Calculations on Cu4CrTe4 in I-42m with r2SCAN yield a partial DOS of Cu 3d states at E_F per eV and Cu atom of 0.20, a partial DOS of Cr 3d states at E_F per eV and Cr atom of 0.94, a partial DOS of Te 5s states at E_F per eV and Te atom of 0.014 and a partial DOS of Te 5p states at E_F per eV and Te atom of 0.45.
Calculations on Ca2Ni4GaSn3 in P-4m2 with r2SCAN yield a partial DOS of Ca 3d states at E_F per eV and Ca atom of 0.40, a partial DOS of Ni 3d states at E_F per eV and Ni atom of 0.60, a partial DOS of Ga 4s states at E_F per eV and Ga atom of 0.046, a partial DOS of Ga 4p states at E_F per eV and Ga atom of 0.47, a partial DOS of Sn 5s states at E_F per eV and Sn atom of 0.044 and a partial DOS of Sn 5p states at E_F per eV and Sn atom of 0.47.
Calculations on Y2Pd5Ag in Pbam with r2SCAN yield a partial DOS of Y 4d states at E_F per eV and Y atom of 0.24, a partial DOS of Pd 4d states at E_F per eV and Pd atom of 0.036 and a partial DOS of Ag 4d states at E_F per eV and Ag atom of 0.010.
Calculations on La2FeAl3 in P63/mmc with r2SCAN yield a partial DOS of La 5d states at E_F per eV and La atom of 0.78, a partial DOS of La 4f states at E_F per eV and La atom of 0.11, a partial DOS of Fe 3d states at E_F per eV and Fe atom of 0.93 and a partial DOS of Al 3p states at E_F per eV and Al atom of 0.27.
Calculations on ZrPd12Bi3 in P4/mmm with r2SCAN yield a partial DOS of Zr 4d states at E_F per eV and Zr atom of 0.53, a partial DOS of Pd 4d states at E_F per eV and Pd atom of 0.51, a partial DOS of Bi 6s states at E_F per eV and Bi atom of 0.056 and a partial DOS of Bi 6p states at E_F per eV and Bi atom of 1.11.
With r2SCAN, we obtain for Ti10VBi5 in I422 a partial DOS of Ti 3d states at E_F per eV and Ti atom of 1.00, a partial DOS of V 3d states at E_F per eV and V atom of 0.57, a partial DOS of Bi 6s states at E_F per eV and Bi atom of 0.006 and a partial DOS of Bi 6p states at E_F per eV and Bi atom of 0.071.
Calculations on BaSr2Mg3 in P4/mmm with r2SCAN yield a partial DOS of Ba 5d states at E_F per eV and Ba atom of 1.09 and a partial DOS of Sr 4d states at E_F per eV and Sr atom of 0.99.
With r2SCAN, we obtain for Ta4V2C3S3 in C2/c a partial DOS of Ta 5d states at E_F per eV and Ta atom of 0.44, a partial DOS of V 3d states at E_F per eV and V atom of 0.95, a partial DOS of C 2p states at E_F per eV and C atom of 0.075 and a partial DOS of S 3p states at E_F per eV and S atom of 0.11.
Calculations on Rh6IrPd in C2/m with r2SCAN yield a partial DOS of Rh 4d states at E_F per eV and Rh atom of 1.19, a partial DOS of Ir 5d states at E_F per eV and Ir atom of 1.06 and a partial DOS of Pd 4d states at E_F per eV and Pd atom of 0.84.
Calculations on Pd5CuP in P4/mmm with r2SCAN yield a partial DOS of Pd 4d states at E_F per eV and Pd atom of 0.28, a partial DOS of Cu 3d states at E_F per eV and Cu atom of 0.35 and a partial DOS of P 3p states at E_F per eV and P atom of 0.41.
With r2SCAN, we obtain for HfTa2Ir9 in P4/mmm a partial DOS of Hf 5d states at E_F per eV and Hf atom of 0.12, a partial DOS of Ta 5d states at E_F per eV and Ta atom of 0.15 and a partial DOS of Ir 5d states at E_F per eV and Ir atom of 0.41.
With r2SCAN, we obtain for In2AsSe in P4/mmm a partial DOS of In 5s states at E_F per eV and In atom of 0.17, a partial DOS of In 5p states at E_F per eV and In atom of 0.096, a partial DOS of As 4s states at E_F per eV and As atom of 0.018, a partial DOS of As 4p states at E_F per eV and As atom of 0.14 and a partial DOS of Se 4p states at E_F per eV and Se atom of 0.14.
Calculations on BaVSe3 in Cmc21 with r²SCAN+rVV10 yield a partial DOS of Ba 5d states at E_F per eV and Ba atom of 0.009, a partial DOS of V 3d states at E_F per eV and V atom of 0.11 and a partial DOS of Se 4p states at E_F per eV and Se atom of 0.029.
With r2SCAN, we obtain for CaMg2Pd2As2 in R-3m a partial DOS of Ca 3d states at E_F per eV and Ca atom of 0.25, a partial DOS of Pd 4d states at E_F per eV and Pd atom of 0.13, a partial DOS of As 4s states at E_F per eV and As atom of 0.016 and a partial DOS of As 4p states at E_F per eV and As atom of 0.23.
Calculations on Sc3MgIn2 in C2/m with r2SCAN yield a partial DOS of Sc 3d states at E_F per eV and Sc atom of 1.11, a partial DOS of In 5s states at E_F per eV and In atom of 0.009 and a partial DOS of In 5p states at E_F per eV and In atom of 0.17.
With r2SCAN, we obtain for BaCrCoP2 in I-4m2 a partial DOS of Ba 5d states at E_F per eV and Ba atom of 0.11, a partial DOS of Cr 3d states at E_F per eV and Cr atom of 0.46, a partial DOS of Co 3d states at E_F per eV and Co atom of 0.98 and a partial DOS of P 3p states at E_F per eV and P atom of 0.18.
Calculations on La2Ga2Al in C2/m with r2SCAN yield a partial DOS of La 5d states at E_F per eV and La atom of 0.66, a partial DOS of La 4f states at E_F per eV and La atom of 0.066, a partial DOS of Ga 4s states at E_F per eV and Ga atom of 0.026, a partial DOS of Ga 4p states at E_F per eV and Ga atom of 0.28 and a partial DOS of Al 3p states at E_F per eV and Al atom of 0.13.
Calculations on Zr3NbZn2 in P4/mmm with r2SCAN yield a partial DOS of Zr 4d states at E_F per eV and Zr atom of 0.97, a partial DOS of Nb 4d states at E_F per eV and Nb atom of 1.34 and a partial DOS of Zn 3d states at E_F per eV and Zn atom of 0.015.
Calculations on LaY3 in Cmcm with r2SCAN yield a partial DOS of La 5d states at E_F per eV and La atom of 0.91, a partial DOS of La 4f states at E_F per eV and La atom of 0.11 and a partial DOS of Y 4d states at E_F per eV and Y atom of 0.89.
With r2SCAN, we obtain for Hf6NiSb2 in P-62m a partial DOS of Hf 5d states at E_F per eV and Hf atom of 0.67, a partial DOS of Ni 3d states at E_F per eV and Ni atom of 0.38, a partial DOS of Sb 5s states at E_F per eV and Sb atom of 0.006 and a partial DOS of Sb 5p states at E_F per eV and Sb atom of 0.051.
With r2SCAN, we obtain for Ta4V2Ga3C3 in C2/c a partial DOS of Ta 5d states at E_F per eV and Ta atom of 0.61, a partial DOS of V 3d states at E_F per eV and V atom of 1.31, a partial DOS of Ga 4s states at E_F per eV and Ga atom of 0.007, a partial DOS of Ga 4p states at E_F per eV and Ga atom of 0.14 and a partial DOS of C 2p states at E_F per eV and C atom of 0.058.
Calculations on Nb2Ga3Ge in C2/m with r2SCAN yield a partial DOS of Nb 4d states at E_F per eV and Nb atom of 0.71, a partial DOS of Ga 4s states at E_F per eV and Ga atom of 0.033, a partial DOS of Ga 4p states at E_F per eV and Ga atom of 0.23, a partial DOS of Ge 4s states at E_F per eV and Ge atom of 0.032 and a partial DOS of Ge 4p states at E_F per eV and Ge atom of 0.13.
Calculations on LiCe3Pa3S8 in R-3m with r2SCAN yield a partial DOS of Ce 5d states at E_F per eV and Ce atom of 0.46, a partial DOS of Ce 4f states at E_F per eV and Ce atom of 0.27, a partial DOS of Pa 6d states at E_F per eV and Pa atom of 0.33, a partial DOS of Pa 5f states at E_F per eV and Pa atom of 0.58 and a partial DOS of S 3p states at E_F per eV and S atom of 0.019.
Calculations on CaIr3Ga4 in P4/mmm with r2SCAN yield a partial DOS of Ca 3d states at E_F per eV and Ca atom of 0.15, a partial DOS of Ir 5d states at E_F per eV and Ir atom of 0.55, a partial DOS of Ga 4s states at E_F per eV and Ga atom of 0.038 and a partial DOS of Ga 4p states at E_F per eV and Ga atom of 0.31.